Q: What does r2SCAN give for Lu1 O4 Ru1 (P2$_1$/c, no. 14)?
A: The average Lu Bader charge is 2.25 e, the average Ru Bader charge is 2.16 e and the average O Bader charge is -1.10 e.

Q: What does r2SCAN give for SrCa3Pt8 (R3m)?
A: The average Sr Bader charge is 1.37 e, the average Ca Bader charge is 1.42 e and the average Pt Bader charge is -0.70 e.

Task: estimate the r2SCAN result for V4MoSb4 (I4/m).
Answer: average V Bader charge 0.84 e, average Mo Bader charge -0.26 e and average Sb Bader charge -0.77 e

Q: What does r2SCAN+rVV10 give for Br6 Fr2 Zr1 (Fm$\bar{3}$m, no. 225)?
A: The average Fr Bader charge is 0.87 e, the average Zr Bader charge is 2.28 e and the average Br Bader charge is -0.67 e.

Task: estimate the r2SCAN result for C1 Mn1 Si2 W1 Y2 (Cm, no. 8).
Answer: average Y Bader charge 1.71 e, average W Bader charge 0.24 e, average Mn Bader charge 0.31 e, average Si Bader charge -1.11 e and average C Bader charge -1.75 e

Task: estimate the r2SCAN+rVV10 result for Tl2In3I5 (C2/m).
Answer: average Tl Bader charge 0.58 e, average In Bader charge 0.63 e and average I Bader charge -0.61 e

Q: What does r2SCAN+rVV10 give for C16H14O6Zn (P21)?
A: The average Zn Bader charge is 1.40 e, the average H Bader charge is 0.15 e, the average C Bader charge is 0.25 e and the average O Bader charge is -1.25 e.

Task: estimate the r2SCAN result for Co2 Ni15 Y2 (R$\bar{3}$m, no. 166).
Answer: average Y Bader charge 1.76 e, average Co Bader charge 0.15 e and average Ni Bader charge -0.25 e

Task: estimate the r2SCAN result for SrPdCuP2 (I-4m2).
Answer: average Sr Bader charge 1.39 e, average Pd Bader charge -0.30 e, average Cu Bader charge 0.24 e and average P Bader charge -0.66 e

Q: What does r2SCAN give for Sc3CuGa2 (P-3m1)?
A: The average Sc Bader charge is 1.44 e, the average Cu Bader charge is -1.25 e and the average Ga Bader charge is -1.54 e.

Task: estimate the r2SCAN+rVV10 result for Cl18 N4 P6 (P2$_1$/m, no. 11).
Answer: average P Bader charge 3.07 e, average N Bader charge -2.13 e and average Cl Bader charge -0.55 e

Q: What does r2SCAN+rVV10 give for Br3 Cs1 Li1 Na1 (Cmcm, no. 63)?
A: The average Cs Bader charge is 0.84 e, the average Na Bader charge is 0.87 e, the average Li Bader charge is 0.89 e and the average Br Bader charge is -0.87 e.